Calculated properties

[DFT-LDA] Ge4SSe2Te [P4mm]: unit-cell volume (8 atoms) = 176.2 Å³
[HSE06 hybrid DFT] PbZn2Y2 [P4/mbm]: unit-cell volume (10 atoms) = 235.2 Å³
[DFT (PBE)] CdLi [P4/mmm]: unit-cell volume = 36.85 Å³, number of formula units Z = 1, volume per atom = 18.43 Å³
[LAK] wurtzite GaN [P63mc]: unit-cell volume (Z = 2) = 47.14 Å³
[r2SCAN meta-GGA] Cu4RuHf [F-43m]: unit-cell volume = 314.1 Å³, number of formula units Z = 4
[PET-OMat-S (machine-learned potential)] MoWTaAg [Pm]: unit-cell volume (Z = 1) = 67.81 Å³
[HSE06 hybrid DFT] MgGa2Se2Te2 [C2]: unit-cell volume (Z = 2) = 407.0 Å³
[r2SCAN meta-GGA] TaVN2 [P-3m1]: unit-cell volume = 117.3 Å³, number of atoms in the cell = 12, volume per atom = 9.772 Å³
[r2SCAN meta-GGA] AuCuAg12 [Cmmm]: unit-cell volume = 474.0 Å³, number of atoms in the cell = 28
[HSE06 hybrid DFT] Ag15Ge2P15N32 [I-4]: unit-cell volume (Z = 2) = 1426 Å³
[GFN1-xTB (tight binding)] Mo2S3Se [Imm2] (remark: doubtful: it relaxed to a cell whose proportions differ from the given one's by over 8%): unit-cell volume = 442.9 Å³, number of atoms in the cell = 24
[PET-OMAD-S (machine-learned potential)] Ge3C4 [C2/m]: unit-cell volume = 309.3 Å³, number of atoms in the cell = 28, volume per atom = 11.05 Å³
[r²SCAN+rVV10] AuZnLiO2 [R3m]: unit-cell volume (hexagonal axes) = 184.7 Å³, number of formula units Z = 3
[PET-MAD-S 1.6 (machine-learned potential)] rhombohedral cesium germanium tribromide [R3m]: unit-cell volume (hexagonal axes) = 549.7 Å³, number of atoms in the cell = 15
[r2SCAN meta-GGA] GaMnSbS [R3m] (remark: not the ground state): unit-cell volume (hexagonal axes) = 308.0 Å³, number of atoms in the cell = 12
[DFT (PBEsol)] Pt2CaNaP2 [P-6m2]: unit-cell volume = 117.8 Å³, number of formula units Z = 1